Q: What does rigid-ion Morse (force field) give for BaSnO3 in R-3m, no. 166?
A: The unit cell volume (hexagonal axes) is 700.0 Å³, the number of formula units Z is 9 and the volume per atom is 15.56 Å³.

Task: estimate the PBEsol result for Li2AuCoO4 in Pm, no. 6.
Answer: unit-cell volume 92.03 Å³ and number of formula units Z 1

Q: What does r²SCAN give for SrRu2S5 in C2/m?
A: The volume of the conventional unit cell (32 atoms) is 662.4 Å³ and the volume per atom is 20.70 Å³.

Task: estimate the PET-OMAD-S (machine-learned potential) result for ordered Mg0.5Hg0.5S in P3m1, no. 156.
Answer: unit cell volume 191.3 Å³, number of atoms in the cell 8 and volume per atom 23.91 Å³

Task: estimate the HSE06 result for K4Au2PSb in Amm2, no. 38.
Answer: unit cell volume 510.0 Å³ and number of formula units Z 2

Task: estimate the N12-SX result for CaYIr4 in F-43m, no. 216.
Answer: volume of the unit cell (Z = 4) 430.3 Å³

Q: What does LDA give for AuCu3-type ScPd3?
A: The unit cell volume (Z = 1) is 59.72 Å³.

Task: estimate the PBEsol result for RuNi6Zn in P4/mmm, no. 123.
Answer: cell volume V (Z = 1) 88.00 Å³

Task: estimate the PBEsol result for InGaSbAs in R3m, no. 160.
Answer: volume of the conventional unit cell (hexagonal axes) 1371 Å³ and number of formula units Z 12

Q: What does PBEsol give for NaNCO in R3m, no. 160?
A: The unit cell volume (hexagonal axes) is 170.2 Å³ and the number of formula units Z is 3.

Q: What does vdW-DF3-opt2 give for MgCd2ZnTe4 in Pmm2, no. 25?
A: The cell volume V is 265.1 Å³ and the number of formula units Z is 1.

Q: What does PET-MAD-S 1.6 (machine-learned potential) give for SrCaF4 in R-3m?
A: The cell volume V (hexagonal axes) is 267.5 Å³ and the number of formula units Z is 3.